First-principles data

Ca2ZnIn5 (I4/mmm)
functional: DFT-r2SCAN
σ_abs/V for a small spherical nanoparticle in water at λ = 400–700 nm: 9.6 μm²/μm³
σ_abs/V for a small spherical nanoparticle in water at λ = 700–1350 nm: 1.8 μm²/μm³

CaMn(SeO4)2 (I-4m2)
functional: DFT-HSE06
largest absolute integrated magnetization in any Mn atomic sphere: 4.45 μB

MnO2 (Pbcn)
functional: r²SCAN+U
G: 145 GPa
E-modulus: 359 GPa
Poisson's ratio: 0.24
crystal density: 5.28 g/cm^3
K: 227 GPa
universal elastic anisotropy (AU): 0.48
observed: MnO2 (phase not stated): density 5.03 g/cm³ (298 K); MnO2 (pyrolusite, P42/mnm): bulk modulus 260 GPa (isothermal)

(0001)-oriented LaPd3H6 surface (R3)
functional: r²SCAN+rVV10
surface energy per unit area: 0.92 J/m^2